First-principles data

Task: estimate the r2SCAN+rVV10 shifted to the HSE06 gap result for Ac(OH)2I (space group P21/m, no. 11).
Answer: E_onset (direct absorption, α = 1/μm) 5.02 eV, computed onset energy in excess of the band gap Eg 0.27 eV, E_onset (direct absorption, α = 10/μm) 5.78 eV, direct absorption coefficient at 589 nm 0.00 per μm and theoretical maximum power conversion efficiency of a 0.5 μm thick solar cell from direct absorption 0.0 %

Task: estimate the DFT-r2SCAN result for BaPtZn2Ga (space group Imm2, no. 44).
Answer: volume 21.5 Å^3/atom

Q: What does DFT-r2SCAN give for CaPt4Ga6 (space group P-6m2, no. 187) (remark: metallic, and in good metals electrons carry most of the heat)?
A: The K/μ is 4.29, the vl is 4.03 km/s, the transverse sound velocity is 1.70 km/s, the mean sound speed is 1.92 km/s, the T_Debye is 222 K and the κ_min is 0.63 W/mK.

Q: What does DFT-r2SCAN give for LaYCo2Si4 (space group Pm)?
A: The saturation magnetisation μ_0M_s is 0.11 T and the spin polarization P at the Fermi energy is 28 %.

Task: estimate the DFT-r2SCAN result for the 193Ir Mössbauer spectrum of Ba6IrGa (space group Pm, no. 6).
Answer: isomeric shift of iridium referred to Ir metal 1.70 mm/s

Task: estimate the DFT-r2SCAN result for Zr2TaNbGe2 (space group Immm, no. 71).
Answer: heat of formation -0.75 eV per atom

Task: estimate the DFT-r2SCAN result for ordered Hf0.5Ti0.5O2 (space group I41md, no. 109).
Answer: upper bound on the polarization switching barrier 199 meV/atom, polar double-well depth (upper bound) 58.1 meV/atom, upper bound on the theoretical polarization switching field 71.5 MV/cm and E_nonpolar − E_polar 58.1 meV/atom

Task: estimate the DFT-PBEsol result for NaLiC2N2 (space group Pmc21, no. 26) (remark: doubtful).
Answer: effective mass of electrons 3.35 mₑ

Task: estimate the DFT-r2SCAN result for Tb3Co3Ga (space group Cmcm) (remark: 4f moments left out).
Answer: slope of ln(magnetic moment) vs. ln(volume) 1.75 and incompressibility K 82.2 GPa

Task: estimate the r2SCAN+rVV10 result for Nb3Te4(21-30) (space group P63/m, no. 176) (outermost layer a half-occupied layer of Te, subsurface Nb, Te, Nb, Nb, Te, a half-occupied layer of Te, a half-occupied layer of Te, Te, Nb and Nb).
Answer: E_vac − EF 4.36 eV

Task: estimate the DFT-HSE06 result for Rb3K3MgBr8 (space group R-3m, no. 166).
Answer: computed band-gap energy 5.31 eV

Task: estimate the DFT-r2SCAN result for a-S-Sb-Ge-Se (27 at.% Sb, 12 at.% Ge and 12 at.% Se, balance S) (remark: a learned potential made the glass).
Answer: DC dielectric constant 14.0

Task: estimate the PBEsol+D3 result for CsRbKSb (space group F-43m, no. 216).
Answer: lowest q = 0 optical phonon frequency ν_opt (minus sign if imaginary) 49.93 cm⁻¹

Task: estimate the DFT-r2SCAN result for Co3Ga2Ge (space group Cmmm, no. 65).
Answer: elastic modulus c11 302 GPa, elastic modulus c12 113 GPa, elastic modulus c13 145 GPa, elastic modulus c22 295 GPa, elastic modulus c23 145 GPa and elastic modulus c33 271 GPa

Task: estimate the DFT-HSE06 result for BaLa4FeCu4O13 (space group P4/m, no. 83).
Answer: DOS within ~0.4 eV of EF 0.101 states/eV per atom, spin polarization near the Fermi level -0.73 % and largest local spin magnetic moment μ_spin 4.063 μ_B

Task: estimate the HSE06 with spin-orbit coupling result for Cs2PdSe8 (space group I41/acd, no. 142) (geometry: r2SCAN-rVV10).
Answer: computed band-gap energy 2.04 eV

Task: estimate the DFT-r2SCAN result for Ba2SrSnO (space group P4/mmm).
Answer: GH 30.16 GPa, isotropic Young's modulus in the Voigt–Reuss–Hill (VRH) scheme 73.19 GPa, highest Gamma-point phonon wavenumber of the calculated cell 208.0 cm⁻¹, enthalpy of mixing ΔH_mix from the Pm-3m end members Ba3SnO and Sr3SnO 23.38 meV/atom, ν (Hill average) 0.213 and polycrystalline longitudinal elastic wave velocity vl 3.944 km/s

Task: estimate the derived from AMSET without the carriers' screening of phonons (r2SCAN's bands fitted to HSE06's, with spin-orbit coupling), and from the phonons' Boltzmann equation (r2SCAN+rVV10) result for BaCeAs2 (space group R-3m, no. 166) (temperature: 300).
Answer: figure of merit zT at 600 K and optimal hole doping, with κl scaled from its 300 K value 0.24

In experiments on Y4GeO8 (phase not stated), the refractive index is 1.887.
Q: What does r2SCAN shifted to the HSE06 gap give for Y4GeO8 (space group Pnma, no. 62)?
A: The refractive index na at 589 nm is 1.91, the refractive index along the b axis at 589 nm is 1.90 and the refractive index at 589 nm for light polarized along c is 1.95.

Q: What does DFT-PBEsol give for ordered YAs0.5Sb0.5 (space group P3m1, no. 156)?
A: The heat of formation is -1.31 eV per atom.

Task: estimate the DFT-r2SCAN result for C(i) in a-InGaZnO4 (average over sites) (remark: the same calculation in HSE06 failed its lab check; a learned potential made the glass; only 3 of 6 sites gave a value).
Answer: double acceptor level (-1/-2) above Ev 2.53 eV, triple acceptor level (-2/-3) above Ev 2.86 eV and transition level (0/-2) above Ev 2.59 eV

Q: What does r2SCAN + SOC give for Rb2HfSi3O9 (space group P63/m)?
A: The spin splitting ΔEVB is 0.00 meV, the valence-band spin-splitting strength αv is 0.00 eV Å, the conduction-band spin splitting is 0.00 meV and the conduction-band spin-splitting coefficient α is 0.00 eV Å.

Task: estimate the DFT-r2SCAN result for Mg3TiTa3N8 (space group R-3m, no. 166).
Answer: electronic density of states at the Fermi level N(EF) 0.17 per eV per atom

Task: estimate the r2SCAN+rVV10 result for the tetragonal zinc gallium telluride (100)/tetragonal Cu2CdSiTe4(001) interface.
Answer: work per unit area to separate the interface into two free surfaces 0.328 J m-2, shortest interfacial contact distance 2.59 Å and interface dipole Δ -0.380 eV